{"formula": "silicon carbide", "sg": "No. 61", "xc": "G0W0 from r2SCAN", "hole Fermi-surface complexity factor from one-shot GW": 1.1, "hole mass m_h at the G_0W_0 level (min. over directions) [m_e]": 0.47, "maximum directional hole effective mass (G₀W₀) [m_e]": 1.44, "assured hole complexity factor (G0W0)": 1.1, "assured DOS mass m_d* for holes from G₀W₀ [m_e]": 0.90}